compound  symmetry  case  functional  result
MnFeHfN3 (manganese iron hafnium nitride)  Pm, monoclinic  -  r²SCAN  ρ 7.82 g/cc; formation energy ΔEcp relative to the most competing phases 51 meV per atom; crystal binding energy relative to isolated atoms 5.68 eV atom⁻¹; density of states at the Fermi level 0.15 per eV per atom
Fr3CuCl5 (francium copper chloride)  I4/mcm, tetragonal  -  r2SCAN+rVV10  formation energy -1.79 eV atom⁻¹
Mg2Ga2S2Se3  P-3m1, trigonal  freestanding sheet, 1-layer-thick film  HSE06+D3  energy of cleavage 0.21 J m⁻²
PaO2I  Cmcm, orthorhombic  -  r2SCAN+rVV10  E_above_hull 0.0 meV per atom; crystal binding energy relative to isolated atoms 6.61 eV atom⁻¹; ρ 6.87 g/cc; heat of formation with spin-orbit effects included -3.133 eV atom⁻¹